Calculated properties

| formula | space group | method | remark | result | lab value |
|---|---|---|---|---|---|
| SbN | P2_13 | r2SCAN+D4 | - | mass density 6.47 g/cc; E_compound − E_competing phases 326 meV per atom | - |
| chalcopyrite AgGaS2 | - | r2SCAN | - | mass density 4.66 g/cc; E_compound − E_competing phases -71 meV per atom; E_coh 3.54 eV per atom | density 4.7 g/cm³ (chalcopyrite, 298 K) |
| Fe4Ge3 | R-3m | r2SCAN | - | mass density 7.56 g/cc; E_compound − E_competing phases 117 meV per atom; E_coh 4.27 eV per atom; density of states at the Fermi energy 0.31 per eV per atom | - |
| MgCu2SnTe4 | P-42m | r2SCAN | - | mass density 5.406 g/cc; mean nearest-neighbour (NN) spacing 2.641 Å; lattice parameter along the a axis 6.220 Å; length of lattice vector c 6.197 Å; average Te-site bond length (4 nearest neighbors) 2.694 Å | - |
| CF4 | C2/c | r2SCAN+D4 | - | mass density 2.32 g/cc; E_compound − E_competing phases -1146 meV per atom | - |
| Mg3Ag7Ga2 | I4/mmm | r2SCAN | - | mass density 7.75 g/cc; E_compound − E_competing phases 14 meV per atom; E_coh 2.69 eV per atom; density of states at the Fermi energy 0.27 per eV per atom | - |
| Te0.37Ge0.34Se0.29 glass | - | r2SCAN+rVV10 | a learned potential made the glass | ρ 4.98 g/cc | - |
| Na2LiAlP2 | Cmce | r2SCAN+rVV10 | - | mass density 2.11 g/cc; E_compound − E_competing phases -60 meV per atom; E_coh 3.24 eV per atom | - |
| amorphous Ta84Ge16 oxide | - | r2SCAN+rVV10 | a learned potential made the glass | ρ 6.943 g/cc; elastic modulus (E) 80.748 GPa; average cation coordination number 5.366; average bond length 1.928 Å; formation energy per atom (E_form) -2.831 eV per atom | - |
| amorphous Ni63Ir28P9 | - | r2SCAN | a learned potential made the glass; some cells are partly ordered | ρ 13.1 g/cc | - |
| Pu2Cl3F2 | C2/m | r2SCAN+U | - | mass density 6.36 g/cc | - |
| Zr4LiCu | Cmmm | r2SCAN | - | mass density 6.074 g/cc; mean nearest-neighbour (NN) spacing 2.896 Å; lattice parameter along the a axis 4.579 Å; b lattice parameter 11.30 Å; length of lattice vector c 4.600 Å; average Li-site bond length (12 nearest neighbors) 3.016 Å | - |